First-principles data

crystal, space group, case, functional, result
MnLi4SbO6, "C2, no. 5", recoil-free γ-ray resonance absorption by antimony-121, DFT (r2SCAN), "δIS (Sb, rel. to InSb) 7.76 mm/s; Sb quadrupole interaction eQV_zz 2.58 mm/s; Vzz(Sb) -5.89 ×10²¹ V/m²; (Vxx − Vyy)/Vzz at the Sb site 0.10"
NiLa2Sb, "Pnma, no. 62", recoil-free γ-ray resonance absorption by antimony-121, r²SCAN+rVV10, "δIS (Sb, rel. to InSb) 1.48 mm/s; Sb quadrupole interaction eQV_zz 2.00 mm/s; Vzz(Sb) -4.56 ×10²¹ V/m²; (Vxx − Vyy)/Vzz at the Sb site 0.74"
SnRb2Sb, "Pbcm, no. 57", recoil-free γ-ray resonance absorption by antimony-121, r²SCAN+rVV10, "δIS (Sb, rel. to InSb) 0.20 mm/s; Sb quadrupole interaction eQV_zz 13.05 mm/s; Vzz(Sb) -29.8 ×10²¹ V/m²; (Vxx − Vyy)/Vzz at the Sb site 0.26"
CrSbS2, "R-3m, no. 166", recoil-free γ-ray resonance absorption by antimony-121, DFT (r2SCAN), "δIS (Sb, rel. to InSb) -5.49 mm/s; Sb quadrupole interaction eQV_zz -11.91 mm/s; Vzz(Sb) 27.2 ×10²¹ V/m²; (Vxx − Vyy)/Vzz at the Sb site 0.00"
Ag3SbI2F6, "C2/m, no. 12", recoil-free γ-ray resonance absorption by antimony-121, DFT (r2SCAN), "δIS (Sb, rel. to InSb) 9.64 mm/s; Sb quadrupole interaction eQV_zz -0.77 mm/s; Vzz(Sb) 1.76 ×10²¹ V/m²; (Vxx − Vyy)/Vzz at the Sb site 0.08"
AgCdSb, F-43m, 121Sb Mössbauer spectrum, r²SCAN+rVV10, "δIS (Sb, rel. to InSb) -0.93 mm/s; Sb quadrupole interaction eQV_zz 0.00 mm/s"
Rb3Sb2OCl10, "I4/mmm, no. 139", recoil-free γ-ray resonance absorption by antimony-121, r²SCAN+rVV10, "δIS (Sb, rel. to InSb) 0.64 mm/s; Sb quadrupole interaction eQV_zz 2.05 mm/s; Vzz(Sb) -4.67 ×10²¹ V/m²; (Vxx − Vyy)/Vzz at the Sb site 0.00"
V5Sb, "Cmmm, no. 65", recoil-free γ-ray resonance absorption by antimony-121, DFT (r2SCAN), "δIS (Sb, rel. to InSb) 3.00 mm/s; Sb quadrupole interaction eQV_zz 1.83 mm/s; Vzz(Sb) -4.17 ×10²¹ V/m²; (Vxx − Vyy)/Vzz at the Sb site 0.53"
GaNi2Hf2Sb, "I-42d, no. 122", recoil-free γ-ray resonance absorption by antimony-121, DFT (r2SCAN), "δIS (Sb, rel. to InSb) 2.93 mm/s; Sb quadrupole interaction eQV_zz -1.40 mm/s; Vzz(Sb) 3.20 ×10²¹ V/m²; (Vxx − Vyy)/Vzz at the Sb site 0.00"
La2AgSbS5, Cmc21, 121Sb Mössbauer spectrum, DFT (r2SCAN), "δIS (Sb, rel. to InSb) -7.97 mm/s; Sb quadrupole interaction eQV_zz 1.37 mm/s; Vzz(Sb) -3.13 ×10²¹ V/m²; (Vxx − Vyy)/Vzz at the Sb site 0.53"
SbS24I3, "R3m, no. 160", recoil-free γ-ray resonance absorption by antimony-121, r²SCAN+rVV10, "δIS (Sb, rel. to InSb) -5.68 mm/s; Sb quadrupole interaction eQV_zz 7.54 mm/s; Vzz(Sb) -17.2 ×10²¹ V/m²; (Vxx − Vyy)/Vzz at the Sb site 0.00"
Rh2SbTe, "P-6m2, no. 187", recoil-free γ-ray resonance absorption by antimony-121, DFT (r2SCAN), "δIS (Sb, rel. to InSb) 0.97 mm/s; Sb quadrupole interaction eQV_zz -4.84 mm/s; Vzz(Sb) 11.0 ×10²¹ V/m²; (Vxx − Vyy)/Vzz at the Sb site 0.00"
FrCdSbTe3, P21/m, 121Sb Mössbauer spectrum, r²SCAN+rVV10, "δIS (Sb, rel. to InSb) -6.71 mm/s; Sb quadrupole interaction eQV_zz 3.47 mm/s; Vzz(Sb) -7.93 ×10²¹ V/m²; (Vxx − Vyy)/Vzz at the Sb site 0.13"
Au2GeSb, "R-3m, no. 166", recoil-free γ-ray resonance absorption by antimony-121, DFT (r2SCAN), "δIS (Sb, rel. to InSb) -2.63 mm/s; Sb quadrupole interaction eQV_zz 1.32 mm/s; Vzz(Sb) -3.01 ×10²¹ V/m²; (Vxx − Vyy)/Vzz at the Sb site 0.00"
LaSbSe, P4/nmm, 121Sb Mössbauer spectrum, r²SCAN+rVV10, "δIS (Sb, rel. to InSb) -1.00 mm/s; Sb quadrupole interaction eQV_zz 19.29 mm/s; Vzz(Sb) -44.0 ×10²¹ V/m²; (Vxx − Vyy)/Vzz at the Sb site 0.00"
InNb4C2Sb, "P-6m2, no. 187", recoil-free γ-ray resonance absorption by antimony-121, DFT (r2SCAN), "δIS (Sb, rel. to InSb) 0.66 mm/s; Sb quadrupole interaction eQV_zz 7.02 mm/s; Vzz(Sb) -16.0 ×10²¹ V/m²; (Vxx − Vyy)/Vzz at the Sb site 0.00"